DFT results

With DFT (PBE), we obtain for cubic BaSnO₃ (Pm3̄m, cubic) a unit cell volume of 72.82 Å³ and a number of formula units Z of 1.
Calculations on trigonal BaCd₂Sb₂ (P3̄m1, trigonal) with DFT (PBEsol) yield a unit cell volume of 157.2 Å³ and a number of atoms in the cell of 5.
Calculations on CsCl-type RuAl with PET-OMAD-S (machine-learned potential) yield a unit cell volume of 26.31 Å³ and a number of atoms in the cell of 2.
Calculations on C15 NdIr₂ with HSE06+D3 yield a unit cell volume (24 atoms) of 425.5 Å³.
With MACE-MPA-0 (machine-learned potential), we obtain for tetragonal Zr₂PtZn (P4mm, tetragonal) a unit cell volume of 74.94 Å³ and a number of atoms in the cell of 4.
Calculations on monoclinic Ba₃Ge₂As₄ (C2/c, monoclinic) with r2SCAN+rVV10 yield a unit cell volume (36 atoms) of 1119 Å³ and a volume per atom of 31.08 Å³.
With r2SCAN meta-GGA, we obtain for tetragonal NaInS₂ (I4̄2d, tetragonal) a unit cell volume (16 atoms) of 424.6 Å³.
With DFT (PBE), we obtain for tetragonal Ba₂TiSnO₆ (P4/mmm, tetragonal) a unit cell volume of 138.3 Å³ and a number of formula units Z of 1.
With MACE-MPA-0 (machine-learned potential), we obtain for monoclinic ordered Cs₀.₅Rb₀.₅InBr₂ (C2, monoclinic) (remark: doubtful: it relaxed to a cell whose proportions differ from the given one's by over 8%) a unit cell volume of 715.2 Å³ and a number of atoms in the cell of 16.
With r2SCAN meta-GGA, we obtain for TaNbO5 (Cc) a unit cell volume (Z = 4) of 336.6 Å³.
Calculations on tetragonal V₃MoC₄ (I4/mmm, tetragonal) with r2SCAN+SOC yield a unit cell volume of 148.8 Å³ and a number of formula units Z of 2.
With PET-MAD-S 1.6 (machine-learned potential), we obtain for TlInSe (C2/m) a unit cell volume of 360.5 Å³ and a number of atoms in the cell of 12.
With SevenNet-0 (machine-learned potential), we obtain for tetragonal La₂Au₃CuAl₄ (P4̄m2, tetragonal) a unit cell volume (Z = 1) of 205.0 Å³ and a volume per atom of 20.50 Å³.
With r2SCAN meta-GGA, we obtain for cubic ScCdNi₄ (F4̄3m, cubic) a unit cell volume of 316.1 Å³, a number of atoms in the cell of 24 and a volume per atom of 13.17 Å³.
Calculations on Mn2InB2 (Cmmm) with DFT (PBE) yield a unit cell volume (10 atoms) of 105.5 Å³ and a volume per atom of 10.55 Å³.
With PET-OMAD-S (machine-learned potential), we obtain for orthorhombic Al₂Sc₃N₅ (Immm, orthorhombic) a unit cell volume of 201.2 Å³ and a number of formula units Z of 2.
With r2SCAN meta-GGA, we obtain for tetragonal BaCuSi₂O₆ (I4/mmm, tetragonal) a unit cell volume of 555.6 Å³ and a number of atoms in the cell of 40.
Calculations on rhombohedral PdMnO₂ (R3̄m, rhombohedral) with HSE06 hybrid DFT yield a unit cell volume (hexagonal axes) of 140.5 Å³ and a number of formula units Z of 3.
Calculations on Li3GaIn2O6 (C2/m) with DFT (PBEsol) yield a unit cell volume of 246.3 Å³, a number of atoms in the cell of 24 and a volume per atom of 10.26 Å³.
With HSE06 hybrid DFT, we obtain for trigonal TiVCSi (P3̄m1, trigonal) a unit cell volume of 94.20 Å³ and a number of formula units Z of 2.
With GFN1-xTB (tight binding), we obtain for rhombohedral ordered In₀.₄Ga₀.₄Al₀.₂P (R3m, rhombohedral) a unit cell volume (hexagonal axes) of 707.4 Å³ and a number of atoms in the cell of 30.
With r2SCAN meta-GGA, we obtain for orthorhombic Rb₂PdSSe (Cmc2₁, orthorhombic) a unit cell volume of 578.4 Å³ and a number of formula units Z of 4.
Calculations on rhombohedral HfSn₃S₈ (R3̄m, rhombohedral) with WC yield a unit cell volume (hexagonal axes, Z = 3) of 839.8 Å³.
With r2SCAN meta-GGA, we obtain for FeCuAl2 (Fm-3m) a unit cell volume of 201.3 Å³, a number of formula units Z of 4 and a volume per atom of 12.58 Å³.